DFT results

At the HSE06 level, TiSiO₄ [Imm2] shows a unit cell volume of 542.6 Å³ and a number of atoms in the cell of 24.
At the PBEsol level, FeCo3Pt2 [P3m1] shows a unit cell volume (Z = 2) of 149.1 Å³.
At the PET-OMat-S (machine-learned potential) level, ordered Sr₀.₅Ca₀.₅MgH₄ [P3̄m1] shows a unit cell volume (12 atoms) of 200.3 Å³.
According to r2SCAN, TiNpMgO₆ [P1̄] has a unit cell volume of 421.2 Å³ and a number of formula units Z of 4.
According to PBEsol, AuCu3-type Ga₃Lu has a unit cell volume of 71.15 Å³, a number of formula units Z of 1 and a volume per atom of 17.79 Å³.
According to r2SCAN, TiCoN₂ [I4̄2d] has a unit cell volume of 182.9 Å³, a number of atoms in the cell of 16 and a volume per atom of 11.43 Å³.
At the HSE06 level, Al₃TaTi₂ [Pmmm] shows a unit cell volume (Z = 1) of 97.17 Å³ and a volume per atom of 16.19 Å³.
At the PET-OMAD-S (machine-learned potential) level, CSi3 [Pmmn] shows a unit cell volume of 117.4 Å³ and a number of formula units Z of 2.
At the r2SCAN level, Nb₂RaO₆ [P2₁/c] shows a unit cell volume of 258.7 Å³, a number of atoms in the cell of 18 and a volume per atom of 14.37 Å³.
At the r2SCAN+D3(BJ) level, ZnCdI₃Br [P1] shows a unit cell volume of 233.6 Å³, a number of formula units Z of 1 and a volume per atom of 38.93 Å³.
At the r2SCAN+rVV10 level, W₃Te₂Se₄ [Cm] shows a unit cell volume of 406.3 Å³ and a number of formula units Z of 2.
At the r2SCAN level, Zn₂₄Ir₈B [P1̄] shows a unit cell volume of 448.5 Å³ and a number of atoms in the cell of 33.
At the PBEsol level, SrPdCuZn [R3m] shows a unit cell volume (hexagonal axes) of 250.2 Å³ and a number of formula units Z of 3.
According to PBE, Na₆GeAs [P6̄m2] has a unit cell volume of 213.4 Å³, a number of formula units Z of 1 and a volume per atom of 26.67 Å³.
According to optB86b-vdW, RbGeBr₃ [R3m] has a unit cell volume (hexagonal axes, Z = 3) of 500.1 Å³ and a volume per atom of 33.34 Å³.
According to r2SCAN, Tl16Hg7WTe16 [P1] has a unit cell volume (Z = 1) of 1398 Å³.
At the r2SCAN level, NiCo₄Si₁₀ [Immm] shows a unit cell volume of 376.5 Å³ and a number of formula units Z of 2.
At the r2SCAN level, Al₂PtIr₃Zr₂Ba [P4/nmm] shows a unit cell volume (Z = 2) of 351.7 Å³.
At the SevenNet-0 (machine-learned potential) level, In₂O₃ [P6₃/mmc] shows a unit cell volume of 139.6 Å³ and a number of formula units Z of 2.
At the PBE level, VCd7Ge [Cmmm] shows a unit cell volume of 783.7 Å³, a number of formula units Z of 4 and a volume per atom of 21.77 Å³.
At the PBEsol level, Sn [P6/mmm] shows a unit cell volume of 26.64 Å³ and a number of atoms in the cell of 1.
At the r2SCAN level, NdNaO₂ [I4₁/amd] shows a unit cell volume of 247.0 Å³ and a number of formula units Z of 4.
At the LDA level, ZnC₂ [P6̄m2] shows a unit cell volume (Z = 3) of 96.21 Å³ and a volume per atom of 10.69 Å³.
According to r2SCAN, MgHfTiO5 [Amm2] has a unit cell volume (Z = 4) of 392.0 Å³ and a volume per atom of 12.25 Å³.